Calculated properties

formula  symmetry  case  method  remark  result  experiment
FePd13  No. 12  -  DFT-r2SCAN  -  density 11.22 g/cm³; energy above competing phases 100 meV/atom; cohesive energy 4.10 eV/atom; states at Fermi level 1.00 per eV per atom  -
parkerite-type Rh3Bi2S2  -  -  r²SCAN + SOC  The undoped crystal's own electrons and holes change the coefficient by 10 μV/K or more up to 10²¹ per cm³ at 300 K, up to 10²¹ at 600 K and up to 10²¹ at 900 K, and the second set's often at heavier doping and lower temperature too. Those values, of which some even have their sign reversed, hang on the overlap, and on giving electrons and holes the same relaxation time. r2SCAN can close a real gap  undoped conductivity over relaxation time (third, 300 K) 55 ×10¹⁸ per Ω m s; undoped conductivity over relaxation time (third, 600 K) 54 ×10¹⁸ per Ω m s; undoped conductivity over relaxation time (third, 900 K) 53 ×10¹⁸ per Ω m s  -
TaW4Mo3  No. 47  -  DFT-r2SCAN  -  elastic constant (C44) 159 GPa; elastic constant (C55) 119 GPa; elastic constant (C66) 122 GPa  -
SrMn4(PO4)6  No. 4  -  r²SCAN+U  -  net magnetic moment 0.00 μB/atom  -
cubic GaAs (110)/orthorhombic V2MoO8 (010) junction  -  -  r²SCAN+rVV10  -  work of separation 0.95 J/m²; shortest distance across 1.82 Å  -
Ca3Rh(CN)3  No. 176  -  r²SCAN + SOC  The undoped crystal's own electrons and holes change the coefficient by 10 μV/K or more up to 10¹⁸ per cm³ at 600 K and up to 10¹⁹ at 900 K, and the second set's often at heavier doping and lower temperature too. Those values, of which some even have their sign reversed, hang on the gap, and on giving electrons and holes the same relaxation time. r2SCAN usually makes a gap too narrow. HSE06 gives these bands a gap of 1.29 eV  undoped conductivity over relaxation time (a, 600 K) 0.0055 ×10¹⁸ per Ω m s; undoped conductivity over relaxation time (a, 900 K) 0.13 ×10¹⁸ per Ω m s; undoped conductivity over relaxation time (c, 600 K) 0.0024 ×10¹⁸ per Ω m s; undoped conductivity over relaxation time (c, 900 K) 0.054 ×10¹⁸ per Ω m s  -
Zn2Fe(PO4)2  P-1  -  r²SCAN+U  -  mean spins with what they induce (Fe) 4 μB  -
hexagonal cadmium sulfide  -  +0.5% uniaxial strain along [1-100]  PBEsol+D3(BJ)  -  mean electron effective mass 0.11 m_e  unstrained CdS (P63mc): electron mass 0.2 m_e (at Γ)
AgMg2GaTe4  No. 121  Ni(Mg)  r²SCAN+rVV10 with HSE06 band edges  -  emission width at 300 K (hole capture at charge -1) 0.20 eV  -
Zn2Sn2SbAs3(100)  No. 5  outermost layer half a layer of SbAs, subsurface ZnSn, from the bulk band edges  r²SCAN+rVV10  -  surface electron affinity 4.67 eV  -
AgCuAu3Sn3  No. 156  -1.5% biaxial strain in the (10-10) plane  PET-OMat-S (machine-learned potential)  -  volume 21.8 Å³/atom  -
TiPt3Zn2  No. 164  -  DFT-r2SCAN  -  states at the Fermi level 0.53 per eV per atom  -